{"formula": "ordered Na0.2Li0.8F", "sg": "C2/m", "xc": "HSE06", "computed least direct gap [eV]": 10.26, "density [g/cm³]": 2.67, "energy above competing phases [meV/atom]": 33}
{"formula": "TlAcSe2", "sg": "R-3m", "xc": "HSE06", "computed least direct gap [eV]": 2.46}
{"formula": "Tl2HgSe4", "sg": "Cmc2_1", "xc": "r2SCAN", "computed least direct gap [eV]": 0.40}
{"formula": "SrCaPb", "sg": "Pnma", "xc": "HSE06", "computed least direct gap [eV]": 0.65}
{"formula": "Ca2SbCl", "sg": "R-3m", "xc": "HSE06", "computed least direct gap [eV]": 1.43}
{"formula": "AlSbI6", "sg": "C2/m", "xc": "HSE06", "computed least direct gap [eV]": 2.75}
{"formula": "diiron triselenide", "sg": "C2/m", "xc": "r2SCAN", "computed least direct gap [eV]": 0.74}
{"formula": "HgBeF4", "sg": "I4_1/amd", "xc": "HSE06", "computed least direct gap [eV]": 5.25}
{"formula": "LiBiOTe", "sg": "P3m1", "xc": "HSE06", "computed least direct gap [eV]": 1.72}
{"formula": "indium selenide iodide", "sg": "R3m", "xc": "HSE06+D3", "computed least direct gap [eV]": 1.14, "density [g/cm³]": 5.39, "energy above competing phases [meV/atom]": 23, "experiment": "InSeI (tetragonal, I41/a): density = 4.69 g/cm³ (experimental density, not X-ray)"}
{"formula": "Fr2MnF5", "sg": "C2", "xc": "r2SCAN+U+rVV10", "computed least direct gap [eV]": 2.10}
{"formula": "Mg3BeSe4", "sg": "P-43m", "xc": "HSE06", "computed least direct gap [eV]": 3.72}